Computed values

## BaMgAl$_{2}$Si in Imm2, neutral vacancy on the Al sublattice (V$_{\mathrm{Al}}$) (4-fold site), 25-atom supercell, elemental reference states
r2SCAN+D3(BJ)-ATM results
formation energy: 1.23 eV

## La$_{8}$CoIr$_{2}$ in C2/m
r²SCAN results
states at Fermi level with spin-orbit coupling: 0.82 per eV per atom
cohesive energy with spin-orbit coupling: 4.73 eV/atom

## Ca$_{4}$BiAsO in I4mm
r²SCAN results
remark: signs depend on the cell's orientation
Pockels coefficient (r13): 1.58 pm/V
Pockels coefficient (r33): -0.40 pm/V
Pockels coefficient (r51): 0.39 pm/V

## AuGeAs in C2, vacancy on the As sublattice (V$_{\mathrm{As}}$)
HSE results
remark: further charges may be stable
transition level above valence band (+1/0): 0.45 eV
transition level below conduction band (+1/0): 0.00 eV

## Ru$_{2}$MnAl in P4/mmm
r²SCAN results
resistivity times mean free path along worst axis: 30.8 ×10⁻¹⁶ Ω m²

## Ni$_{3}$SiB in C2/m
r²SCAN results
colour CIELAB (L*): 77
colour CIELAB (a*): 1
colour CIELAB (b*): 5
colour CIELAB (C*): 5

## AgSe$_{3}$ in I4/mmm
r²SCAN results
resistivity times mean free path along worst axis: 53.2 ×10⁻¹⁶ Ω m²

## monoclinic Ga$_{2}$O$_{3}$, C atom occupying an O lattice site neighboring a Be atom occupying a Ga lattice site (C$_{\mathrm{O}}$–Be$_{\mathrm{Ga}}$)
HSE results
net spin moment (charge +3): 0 μB
net spin moment (charge +1): 0 μB
net spin moment (charge -1): 0 μB
net spin moment (charge -2): 1 μB